First-principles data

| Compound | Symmetry | Functional | Result |
|---|---|---|---|
| P63/mcm Sc5Si3(10-10) on Pbam PbZrO3(100) | - | r2SCAN+rVV10 | shortest distance across the interface 1.86 angstrom; interface dipole potential step ΔV -0.01 eV |
| CoFe14Mn | Cmmm, No. 65 | DFT-r2SCAN | EFG V_zz (Mn) 1.11 ×10²¹ V/m²; EFG asymmetry (Mn) 0.40; absolute value of the nuclear quadrupole coupling constant of manganese 8.86 MHz; highest Mn NQR frequency 2.58 MHz; EFG V_zz (Co) 0.57 ×10²¹ V/m²; EFG asymmetry (Co) 0.82 |